First-principles data

Within HSE06 + spin-orbit coupling, holes in Ca2Bi [#139] is found to have an absolute Seebeck coefficient S(T = 600 K) at doping level N = 1e+18 cm⁻³ of -134 uV/K, an absolute Seebeck coefficient S(T = 600 K) at doping level N = 1e+19 cm⁻³ of 333 uV/K, an absolute Seebeck coefficient S(T = 600 K) at doping level N = 1e+20 cm⁻³ of 322 uV/K and an absolute Seebeck coefficient S(T = 600 K) at doping level N = 1e+21 cm⁻³ of 145 uV/K.
Within DFT (r2SCAN), FeCoGaAl [#47] is found to have an iron 3d occupation number per atom of 7.0, a normalized first moment of the occupied Fe 3d projected density of states about EF of -2.12 eV, a cobalt 3d occupation number per atom of 8.0, a normalized first moment of the occupied Co 3d projected density of states about EF of -1.97 eV, a gallium 4s occupation number per atom of 1.1 and a normalized first moment of the occupied Ga 4s projected density of states about EF of -7.75 eV.
ordered Ba0.25Sr0.75GaSi [#187] was studied in r2SCAN+rVV10 (remark: doubtful: it includes the strain energy of another functional's geometry), where its formation energy from the elements equals -0.56 eV atom⁻¹.
Within DFT (r2SCAN), Y3Mo2N6 [#139] is found to have an yttrium 4d occupation number per atom of 1.4, a normalized first moment of the occupied Y 4d projected density of states about EF of -4.12 eV, a molybdenum 4d occupation number per atom of 4.0, a normalized first moment of the occupied Mo 4d projected density of states about EF of -5.01 eV, a nitrogen 2p occupation number per atom of 4.1 and a normalized first moment of the occupied N 2p projected density of states about EF of -4.47 eV.
La3MnO6 [#36] was studied in r2SCAN+U and HSE06 (remark: signs depend on the cell's orientation), where its piezo coefficient d15 equals -0.7 pC/N, its piezo coefficient d24 equals 0.1 pC/N, its piezo coefficient d31 equals 0.2 pC/N, its piezo coefficient d32 equals -2.4 pC/N and its piezo coefficient d33 equals -0.3 pC/N.
Within r2SCAN+rVV10, CsLaSnI6 [#149] is found to have a theoretical smallest direct gap including spin–orbit coupling (SOC) of 2.71 eV.
Within r2SCAN with HSE06 band edges, Ti on Y's site in orthorhombic YF3 [Pnma] (in the growth that favours it most) (remark: further charges may be stable) is found to have a defect formation energy at the valence band maximum (q = +1) of -3.62 eV, a defect formation energy at the valence band maximum (q = -1) of 8.08 eV, a defect formation energy at the valence band maximum (q = -2) of 17.87 eV and a defect formation energy at the valence band maximum (q = -3) of 27.68 eV.
Within DFT (r2SCAN), Pd9Al2Sb [P4/mmm] is found to have a Vzz(Al) of -0.04 ×10²¹ V/m², a Vzz(Sb) of 4.18 ×10²¹ V/m², a quadrupole asymmetry parameter for antimony of 0.00, an absolute value of eQV_zz/h at the antimony nucleus of 54.9 MHz and a position of the highest-frequency peak in the antimony NQR spectrum of 16.5 MHz.
Within HSE06 + spin-orbit coupling, electrons in Rb4CaBr6 [#167] is found to have an absolute Seebeck coefficient S(T = 300 K) at doping level N = 1e+18 cm⁻³ of -363 uV/K, an absolute Seebeck coefficient S(T = 300 K) at doping level N = 1e+19 cm⁻³ of -176 uV/K and an absolute Seebeck coefficient S(T = 300 K) at doping level N = 1e+20 cm⁻³ of -51 uV/K.
Within r2SCAN+rVV10, Bi2ZnFeTe5 [#2] is found to have a largest local moment of 3.09 μ_B and a Js of 0.00 T.
Within r2SCAN+rVV10 with HSE06 band edges, the cubic BaF2(110)/cubic Y3Al5O12(110) heterojunction is found to have a valence band offset (film relative to the substrate) of -3.31 eV and a conduction band offset (film relative to the substrate) of -0.722 eV.
Within DFT (PBEsol), MoZn2 [P63/mmc] is found to have a theoretical E_gap of 0.00 eV.